When SbAsTe$_{3}$ [C2/m] (temperature: 900, carriers: electrons, doping: 19) is calculated with AMSET, without screening, in r2SCAN with spin-orbit coupling, the AMSET-predicted Seebeck coefficient α at 900 K for 10¹⁹ cm⁻³ electron doping is -123 uV/K.

When Li$_{6}$LaSb$_{3}$ [R$\bar{3}$m] (temperature: 900, bands: hse06, carriers: electrons, doping: 19) is calculated with AMSET without the carriers' screening of phonons (r2SCAN's bands fitted to HSE06's, with spin-orbit coupling), the AMSET-predicted Seebeck coefficient α at 900 K for 10¹⁹ cm⁻³ electron doping is -142 uV/K, the (S²σ)_max (n-type, T = 900 K, AMSET) is 22.7 μW/(cm K²), the (S²σ)_max along the best-performing axis (n-type, T = 900 K, AMSET) is 33.0 μW/(cm K²), the ratio of the maximum n-type power factor along the best axis to the worst-axis power factor at the same carrier concentration (AMSET, 900 K) is 10.8 and the peak n-type ZT at 900 K with an assumed lattice thermal conductivity is 0.96.